compound & symmetry & case & method & remark & result \\
\hline
monoclinic HfO2 & P21/c & W on Hf's site next to Zr on Hf's site & PBE0 & some electrons of W_Hf–Zr_Hf(-3) may be the host's own & charge-state transition level (−/3−) referenced to the VBM 5.70 eV \\
Na2BeSnP2 & P3m1 & - & r²SCAN & - & harmonic average of the effective mass of holes over crystal directions 0.307 m_0; G_VRH 20.32 GPa; Young's modulus (Voigt–Reuss–Hill average) 52.73 GPa; C11 127.3 GPa; C12 27.65 GPa \\